1. hexagonal Cr2AlC (0001)/orthorhombic Si2CN4 (100) interface: r2SCAN+rVV10 (remark: this method failed a lab check: work of separation) work of separation (WoS) 2.54 J/m²
2. P4/nmm HfSiS(001) on I-42d ZnSnSb2(110): r2SCAN+rVV10 (remark: this method failed a lab check: work of separation) work of separation (WoS) 0.277 J/m²
3. P6/mmm LaGa2(0001) on R-3 CrBr3(0001): r2SCAN+rVV10 (remark: this method failed a lab check: work of separation) work of separation (WoS) 1.92 J/m²
4. tetragonal Pb2ZrTiO6 (110) [perovskite (100)]/cubic Co3O4 (100) interface: r2SCAN+rVV10 work of separation (WoS) 2.31 J/m², minimum atom–atom distance between film and substrate 1.78 angstrom, interface dipole barrier -0.28 eV
5. face-centered cubic Al (111)/hexagonal HfB2 (0001) interface: r2SCAN+rVV10 work of separation (WoS) 3.64 J/m², minimum atom–atom distance between film and substrate 2.75 angstrom, work function of Al minus that of HfB2 -0.803 eV
6. Fm-3m Al(100) on Ibam SiSe2(010): r2SCAN+rVV10 (remark: this method failed a lab check: work of separation) work of separation (WoS) 0.25 J/m²
7. monoclinic CoGe (100)/tetragonal Sn (100) interface: r2SCAN+rVV10 work of separation (WoS) 1.87 J/m², minimum atom–atom distance between film and substrate 2.58 angstrom, work function of CoGe minus that of Sn 0.65 eV
8. Fm-3m PbTe(100) on F-43m InSb(100): r2SCAN+rVV10 work of separation (WoS) 0.678 J/m², minimum atom–atom distance between film and substrate 3.15 angstrom, interface dipole barrier -0.102 eV
9. cubic GaP (111)B/fluorite-type RaF2 (111) interface: r2SCAN+rVV10 work of separation (WoS) 0.359 J/m², minimum atom–atom distance between film and substrate 1.93 angstrom, interface dipole barrier -0.424 eV
10. Au(111) on TiN(001) (rock salt structure): r2SCAN+rVV10 interfacial cleavage energy 1.76 J/m², work of adhesion (limited to the metal's work of cohesion) 1.76 J/m², equilibrium contact angle 63.9 deg, interface spacing 2.63 angstrom
11. tetragonal TiAl3 (112)/hexagonal ZnO (11-20) interface: r2SCAN+rVV10 (remark: this method failed a lab check: work of separation) work of separation (WoS) 2.43 J/m²
12. P-3m1 TiS2(0001) on Ia-3 Lu2O3(110): r2SCAN+rVV10 work of separation (WoS) 0.54 J/m², minimum atom–atom distance between film and substrate 2.75 angstrom, interface dipole barrier 0.95 eV
13. interface between In (101) and LiCl (001): r2SCAN+rVV10 (remark: this method failed a lab check: a work of adhesion's change between two substrates) interfacial cleavage energy 0.26 J/m², work of adhesion (limited to the metal's work of cohesion) 0.26 J/m²
14. bct In (101)/hexagonal Sc5Si3 (10-10) interface: r2SCAN+rVV10 work of separation (WoS) 2.20 J/m², minimum atom–atom distance between film and substrate 2.68 angstrom, work function of In minus that of Sc5Si3 0.790 eV
15. A15 Nb3Te (111)/Mn5Si3-type Ti5Si3 (0001) interface: r2SCAN+rVV10 work of separation (WoS) 4.24 J/m², minimum atom–atom distance between film and substrate 2.47 angstrom, work function of Nb3Te minus that of Ti5Si3 0.39 eV
16. tetragonal BaTiO3 (210)/rhombohedral RbHoSe2 (10-14) interface: r2SCAN+rVV10 work of separation (WoS) 1.40 J/m², minimum atom–atom distance between film and substrate 2.25 angstrom, interface dipole barrier -0.159 eV
17. interface between W (110) and InTaO4 (010): r2SCAN+rVV10 (remark: this method failed a lab check: a work of adhesion's change between two substrates) interfacial cleavage energy 2.12 J/m², work of adhesion (limited to the metal's work of cohesion) 2.12 J/m², equilibrium contact angle 117 deg
18. Fm-3m RbCl(100) on I4/mmm BaO2(001): r2SCAN+rVV10 work of separation (WoS) 0.30 J/m², minimum atom–atom distance between film and substrate 2.72 angstrom, interface dipole barrier -0.12 eV
19. hexagonal PtSn (10-11)/body-centered cubic W (110) interface: r2SCAN+rVV10 work of separation (WoS) 3.57 J/m², minimum atom–atom distance between film and substrate 2.54 angstrom, work function of PtSn minus that of W -0.352 eV
20. P6/mmm MgB2(0001) on I-42m Cu2HgSiTe4(103): r2SCAN+rVV10 (remark: this method failed a lab check: work of separation) work of separation (WoS) 1.48 J/m²
21. orthorhombic PdSi (011)/tetragonal Si3Ge (110) [diamond structure (100)] interface: r2SCAN+rVV10 (remark: this method failed a lab check: work of separation) work of separation (WoS) 1.95 J/m²
22. orthorhombic TiSi (110)/hexagonal WC (10-10) interface: r2SCAN+rVV10 work of separation (WoS) 3.57 J/m², minimum atom–atom distance between film and substrate 1.85 angstrom, work function of TiSi minus that of WC -1.36 eV
23. Zn(0001) on La2SiO5(−101) (X1 oxyorthosilicate structure): r2SCAN+rVV10 (remark: this method failed a lab check: a work of adhesion's change between two substrates) interfacial cleavage energy 0.65 J/m², work of adhesion (limited to the metal's work of cohesion) 0.65 J/m², equilibrium contact angle 83 deg
24. I41/a CaWO4(101) on R-3m LaCuO2(01-12): r2SCAN+rVV10 work of separation (WoS) 1.08 J/m², minimum atom–atom distance between film and substrate 2.25 angstrom, interface dipole barrier -0.50 eV
25. orthorhombic Cu3Sn (021)/cubic CoSi (100) interface: r2SCAN+rVV10 work of separation (WoS) 2.46 J/m², minimum atom–atom distance between film and substrate 2.27 angstrom, work function of Cu3Sn minus that of CoSi -0.06 eV
26. cubic Ca (100)/monoclinic Y2SiO5 (11-1) interface: r2SCAN+rVV10 (remark: this method failed a lab check: work of separation) work of separation (WoS) 1.13 J/m²
27. MgCu2-type NdPt2 (110)/hexagonal WC (11-20) interface, coincidence cell 2: r2SCAN+rVV10 work of separation (WoS) 3.78 J/m², minimum atom–atom distance between film and substrate 2.01 angstrom, work function of NdPt2 minus that of WC -1.10 eV
28. cubic NaF (100)/hexagonal WS2 (0001) interface, coincidence cell 2: r2SCAN+rVV10 work of separation (WoS) 0.254 J/m², minimum atom–atom distance between film and substrate 3.01 angstrom, interface dipole barrier -0.448 eV
29. hexagonal LaZn5 (0001)/cubic Li2S (111) interface: r2SCAN+rVV10 (remark: this method failed a lab check: work of separation) work of separation (WoS) 0.59 J/m²
30. Fm-3m TiN(100) on P-4m2 InGaP2(100) [zincblende (110)]: r2SCAN+rVV10 (remark: this method failed a lab check: work of separation) work of separation (WoS) 0.907 J/m²
31. MoSi2-type OsAl2 (001)/tetragonal TbPO4 (110) interface: r2SCAN+rVV10 work of separation (WoS) 1.10 J/m², minimum atom–atom distance between film and substrate 1.98 angstrom, interface dipole barrier 0.454 eV
32. interface between Mo (110) and Hf-ended SrHfO3 (101): r2SCAN+rVV10 (remark: this method failed a lab check: a work of adhesion's change between two substrates) interfacial cleavage energy 1.80 J/m², work of adhesion (limited to the metal's work of cohesion) 1.80 J/m², equilibrium contact angle 118 deg